Computed values

Y4Rh3Si in Pmm2 by r²SCAN (remark: metallic, and in good metals electrons carry most of the heat) => Pugh's ratio B/G 4.01, speed of longitudinal sound waves 4.35 km s⁻¹, S-wave velocity VS 1.88 km s⁻¹, average sound speed v_avg 2.13 km s⁻¹, characteristic Debye temperature Θ 228 K, theoretical minimum κL 0.58 W m-1 K-1
tetragonal titanium iron arsenide (Ti₃FeAs₂) in P4̄m2 by r²SCAN (remark: metallic, and in good metals electrons carry most of the heat) => Pugh's ratio B/G 2.44, speed of longitudinal sound waves 5.91 km s⁻¹, S-wave velocity VS 3.04 km s⁻¹, average sound speed v_avg 3.41 km s⁻¹, characteristic Debye temperature Θ 410 K, theoretical minimum κL 1.1 W m-1 K-1
triclinic Mn₃Cr₂NbP₆O₂₄ in P1 by r2SCAN+U => Pugh's ratio B/G 2.54, speed of longitudinal sound waves 7.22 km s⁻¹, S-wave velocity VS 3.67 km s⁻¹, average sound speed v_avg 4.12 km s⁻¹, characteristic Debye temperature Θ 533 K, theoretical minimum κL 1.5 W m-1 K-1
Ca3TeS2 in P-3m1 by r2SCAN+rVV10 => Pugh's ratio B/G 1.46, speed of longitudinal sound waves 5.56 km s⁻¹, S-wave velocity VS 3.33 km s⁻¹, average sound speed v_avg 3.69 km s⁻¹, characteristic Debye temperature Θ 372 K, theoretical minimum κL 0.78 W m-1 K-1
triclinic CaMg₅(CO₃)(PO₄)₃(OH) in P1̄ by r2SCAN+rVV10 => Pugh's ratio B/G 1.59, speed of longitudinal sound waves 7.57 km s⁻¹, S-wave velocity VS 4.43 km s⁻¹, average sound speed v_avg 4.91 km s⁻¹, characteristic Debye temperature Θ 667 K, theoretical minimum κL 1.9 W m-1 K-1
trigonal barium magnesium iridium oxide (Ba₃MgIr₂O₉) in P3̄m1 by r²SCAN (remark: metallic, and in good metals electrons carry most of the heat) => Pugh's ratio B/G 1.81, speed of longitudinal sound waves 5.66 km s⁻¹, S-wave velocity VS 3.20 km s⁻¹, average sound speed v_avg 3.55 km s⁻¹, characteristic Debye temperature Θ 448 K, theoretical minimum κL 1.2 W m-1 K-1
rhombohedral BaCo₃V₂O₁₀H₂ in R3̄m by r2SCAN+U => Pugh's ratio B/G 2.57, speed of longitudinal sound waves 5.70 km s⁻¹, S-wave velocity VS 2.89 km s⁻¹, average sound speed v_avg 3.24 km s⁻¹, characteristic Debye temperature Θ 423 K, theoretical minimum κL 1.2 W m-1 K-1
monoclinic C₆H₁₆MgO₈ in P2₁/c by r2SCAN+rVV10 => Pugh's ratio B/G 3.36, speed of longitudinal sound waves 5.01 km s⁻¹, S-wave velocity VS 2.31 km s⁻¹, average sound speed v_avg 2.60 km s⁻¹, characteristic Debye temperature Θ 382 K, theoretical minimum κL 1.3 W m-1 K-1